- HfSnGe2O8 (C2/m): MACE-MPA-0 (machine-learned potential) unit-cell volume (24 atoms) 267.6 Å³
- WHf2O7 (C2221, No. 20): PBE unit-cell volume 577.2 Å³, number of formula units Z 4
- TlAgScMg (F-43m, No. 216): r2SCAN unit-cell volume 329.2 Å³, number of formula units Z 4
- Ti2HfS6 (P-31m, No. 162): MACE-MPA-0+D3(BJ) (machine-learned potential) unit-cell volume (9 atoms) 178.4 Å³
- tetragonal lead(II) titanate (P4mm, No. 99): PET-MAD-S 1.6 (machine-learned potential) unit-cell volume (Z = 1) 65.36 Å³
- Na4PtCrSe4 (P21): PBE unit-cell volume 471.2 Å³, number of formula units Z 2
- Pb6Sn2Se5Te2S (Pm, No. 6): PBEsol unit-cell volume 465.6 Å³, number of formula units Z 1
- ScHgCsI6 (I-4, No. 82): r2SCAN+rVV10 unit-cell volume (Z = 2) 767.9 Å³